Computed values

EuPbI₄ (C2/m) was studied in r²SCAN+rVV10, where its μ0M equals 0.32 T.

Within DFT (r2SCAN), K4V2O7 (C2/m) is found to have an avg. Bader charge (K) of 0.87 e, an avg. Bader charge (V) of 2.22 e and an avg. Bader charge (O) of -1.13 e.

Within DFT (r2SCAN), the neutral In vacancy in Ga₂InTi₅ (I4/mcm) (simulation box of 32 atoms) is found to have a N(E) within ~0.4 eV of EF of 1.039 states/eV per atom.

garnet-type Rh₂Ca₃Ge₃O₁₂ was studied in DFT (r2SCAN), where its shear modulus μ equals 67.1 GPa, its Young's modulus equals 174 GPa, its Poisson's ratio equals 0.30, its ρ equals 5.18 g cm⁻³, its B equals 146 GPa and its universal anisotropy index A^U equals 0.10.

Within DFT (r2SCAN), ZrSrTeO₆ (P3̄1c) (evaluated at temperature T = 600 K) is found to have an a-axis lattice thermal conductivity of a single 100 nm grain of 2.5 W/m·K, a lattice thermal conductivity κL of an individual 100 nm crystallite along the b axis of 2.5 W/m·K and an intragranular κ_lat along the c axis (grain size 100 nm) of 1.4 W/m·K.

Within DFT (r2SCAN), CuPdRhFe (F4̄3m) is found to have a bulk modulus B0 of 199 GPa.

CuPt₂Pd₅ (I4/mmm) was studied in DFT (r2SCAN), where its abs. cross section per particle volume (small sphere in water, 400–700 nm) equals 14 μm²/μm³ and its abs. cross section per particle volume (small sphere in water, 700–1350 nm) equals 2.4 μm²/μm³.

Within hybrid DFT (HSE06), PbK₃Rb₃Br₈ (R3̄m) is found to have a calculated energy gap of 4.78 eV.

Within DFT (r2SCAN), Sn₂CuCa₈ (C2/m) is found to have an elastic modulus c11 of 42.8 GPa, an elastic modulus c12 of 22.5 GPa, an elastic modulus c13 of 13.9 GPa, an elastic modulus c22 of 58.8 GPa, an elastic modulus c23 of 21.0 GPa and an elastic modulus c33 of 43.4 GPa.

Within DFT-PBEsol, La₁₀OSe₁₄ (I4₁/acd) is found to have a calculated energy gap of 1.44 eV.

Within r²SCAN with HSE06's shift, amorphous Ge18Te82 (remark: a learned potential made the glass) is found to have a refractive index (1550 nm) of 4.425.

Bi₂TeS₂ (R3m) was studied in Boltzmann equation in r²SCAN+rVV10, where its off-diagonal share of the phonon thermal conductivity at 300 K (r2SCAN including dispersion interactions) equals 10.13 %, its κph anisotropy ratio (max/min, 300 K, r2SCAN-BTE) equals 2.56, its smallest principal value of the lattice thermal conductivity tensor at 300 K from the Boltzmann transport equation with r²SCAN equals 0.83 W/m·K, its mean relative phonon linewidth at 300 K (dispersion-corrected r2SCAN) equals 4.6 % and its orientation-averaged phonon thermal conductivity at 300 K from r²SCAN Boltzmann transport calculations equals 1.69 W/m·K.

Ag₂As₂O₇ (Fd3̄m) was studied in DFT (r2SCAN), where its first moment of the normalized phonon density of states equals 361 cm-1, its Debye temperature ΘD based on the mean phonon frequency ⟨ω⟩ equals 692 K, its largest gap in the phonon spectrum equals 0 cm-1, its zero-point energy (ZPE) equals 67.1 meV/atom and its isochoric specific heat capacity (298 K) equals 0.438 kJ/(kg K).

NbMnGe (P-62m) was studied in DFT (r2SCAN), where its nearest-neighbour bond length d(Mn–Ge) equals 2.46 Å and its nearest-neighbour bond length d(Nb–Ge) equals 2.70 Å.

Co₂CrW (P4/mmm) was studied in DFT (r2SCAN), where its density of states at the Fermi level equals 0.52 per eV per atom.

Within DFT (r2SCAN), LaFeP2 (P4/nmm) is found to have a heat of formation of -0.98 eV atom⁻¹.

MnSnF6 (Fm-3m) was studied in r²SCAN+U (remark: has imaginary modes), where its most negative vibrational frequency of the lattice equals -44 cm-1, its upper limit of the phonon spectrum equals 643 cm-1 and its frequency of the highest longitudinal optical (LO) mode at the Γ point equals 639 cm-1.

Within DFT (r2SCAN), TiZnN₂ (I4̄2d) (evaluated at temperature T = 600 K) is found to have an a-axis lattice thermal conductivity of a single 100 nm grain of 6.8 W/m·K, a lattice thermal conductivity κL of an individual 100 nm crystallite along the b axis of 6.8 W/m·K and an intragranular κ_lat along the c axis (grain size 100 nm) of 7.8 W/m·K.

ZrTe₃ (P2₁/m) was studied in the bands' velocities (r²SCAN, with PBEsol's spin-orbit correction), where its unscreened plasma frequency (r2SCAN, spin-orbit corrected where applicable) equals 2.50 eV.

Within DFT (r2SCAN), MoPt6Cu (P4/mmm) is found to have a N(EF) with SOC of 0.64 per eV per atom.

Within hybrid DFT (HSE06), ScSbNi₂O₆ (R3) (-1.5% biaxial strain parallel to (112̄0)) (remark: not the ground state) is found to have a lowest Γ-point phonon frequency excluding acoustic modes (imaginary reported as negative) of 183.2 cm-1.

Within DFT (r2SCAN), Am₅AgS₈ (I4̄) is found to have a μ0M of 1.16 T and a Fermi-level spin polarization of 100 %.

Within r²SCAN with HSE06 band edges, a film of antimony on beryllium telluride (110) (remark: this method failed a lab check: a barrier's change between two contacts on one III–V crystal; this method failed a lab check: a barrier's change between two nitrides or other such compounds on Si or Ge) is found to have an electron barrier height of 1.73 eV and a hole barrier height of 0.677 eV.

Within WC, ReMnNb₁₀ (I4/mmm) is found to have a N(E) within ~0.4 eV of EF of 0.980 states/eV per atom.

spinel Fe₂CdO₄ was studied in r²SCAN+U, where its Néel transition temperature equals 14 K, its T_MFA equals 36 K and its paramagnetic Curie–Weiss temperature equals -118 K. Experiment gives it a Néel temperature of 13 K (spinel) and a Curie-Weiss temperature of -53 K (spinel).

Within r²SCAN+rVV10, the (111) surface plane of clausthalite (PbSe) (terminated by a half-occupied layer of Pb, with Se beneath) is found to have a direction-averaged surface stress (tensile positive) of 0.3 N/m.

Within r²SCAN + SOC, Cs₂SiSeS₂ (C2/m) is found to have an energy separation of the spin-split valence bands of 0.00 meV, a linear-in-k valence-band spin-splitting parameter of 0.00 eV Å, a spin splitting ΔCB of 0.00 meV and a conduction-band spin-splitting coefficient α of 0.00 eV Å.

CaTeO₄ (Pbcn) was studied in DFT (r2SCAN), where its RMS atomic displacement (Ca, a axis, 298 K) equals 0.083 Å, its √⟨u_b²⟩ of Ca at 298 K equals 0.079 Å, its root mean square atomic displacement (Ca, ∥ c, 298 K) equals 0.099 Å, its RMS atomic displacement (Te, a axis, 298 K) equals 0.075 Å, its √⟨u_b²⟩ of Te at 298 K equals 0.066 Å and its root mean square atomic displacement (Te, ∥ c, 298 K) equals 0.059 Å.

Within MACE-MPA-0 (machine-learned potential), CuAg₂SbTe₄ (I4̄2m) is found to have an average volume per atom of 32.2 Å^3/atom.

Within r²SCAN shifted to the HSE06 gap, KLiCdH4 (P63) is found to have a direct-transition absorption onset at α = 1 × 10⁴ cm⁻¹ of 5.21 eV, a calculated excess of the optical onset over the energy gap of 0.09 eV, a direct-transition absorption onset at α = 10 × 10⁴ cm⁻¹ of 5.53 eV, a direct absorption coefficient at 589 nm of 0.00 per μm and a photovoltaic efficiency limit of a 0.5 μm film from direct optical transitions of 0.0 %.

Within DFT (r2SCAN), the C-H pair (C_{O}–Hᵢ) in beta-Ga₂O₃ is found to have a complex binding energy (C_{O}⁰ + Hᵢ¹⁺ → (C_{O}–Hᵢ)¹⁺, energy released on pairing) of 0.10 eV and a complex binding energy (C_{O}²⁻ + Hᵢ¹⁺ → (C_{O}–Hᵢ)¹⁻, energy released on pairing) of 2.59 eV.

W₇Ti₂ (P3̄m1) was studied in HSEsol, where its N(E) within ~0.2 eV of EF equals 0.583 states/eV per atom.